Computed values

1. cubic strontium yttrium ruthenate (Sr₂YRuO₆) (Fm-3m): r²SCAN unit cell volume (40 atoms) 556.0 Å³
2. wurtzite aluminium nitride: MACE-MPA-0 (machine-learned potential) unit-cell volume (4 atoms) 42.71 Å³
3. monoclinic CsTaOCl₄ (C2): r2SCAN+rVV10 unit-cell volume 357.8 Å³, number of formula units Z 2
4. tetragonal Cs₂MgSiS₄ (I-42m): PET-OMAD-S (machine-learned potential) unit cell volume 435.2 Å³, number of formula units Z 2
5. VMo2O6 (P42/mnm): r2SCAN+rVV10 cell volume 189.9 Å³, number of atoms in the cell 18
6. WRu5 (P-62m): LDA volume of the unit cell (6 atoms) 80.38 Å³, volume per atom 13.40 Å³
7. cubic WCu (Pm-3m): GGA-PBE unit-cell volume (Z = 1) 27.82 Å³
8. orthorhombic Ni₄ZnAl₃ (Pmmm): r²SCAN cell volume V (Z = 1) 93.60 Å³
9. cubic AgCd₇ (Fm-3m): r²SCAN volume of the conventional unit cell 665.3 Å³, number of formula units Z 4, volume per atom 20.79 Å³
10. cubic Lu₂CdO₄ (Fd-3m): HSE06 cell volume V 824.9 Å³, number of atoms in the cell 56
11. monoclinic ZrNbSi₂ (P2₁/m): MS-PBEl cell volume V (8 atoms) 131.6 Å³, volume per atom 16.44 Å³
12. orthorhombic Pd₃In₂P (Cmcm): r²SCAN unit cell volume (24 atoms) 430.6 Å³
13. AlSeCl (Pmmn): rev-vdW-DF2 unit cell volume (Z = 2) 130.2 Å³, volume per atom 21.70 Å³
14. orthorhombic ZrW₂MoS₈ (Pmm2): GFN1-xTB (tight binding) (remark: doubtful: it relaxed to a cell whose proportions differ from the given one's by over 8%) cell volume V (12 atoms) 218.2 Å³
15. tetragonal Hf₄IrAu (P4/mmm): GGA-PBEsol volume of the unit cell 114.7 Å³, number of atoms in the cell 6
16. MgAg (R-3m): PET-OMAD-S (machine-learned potential) unit cell volume (hexagonal axes, 6 atoms) 108.6 Å³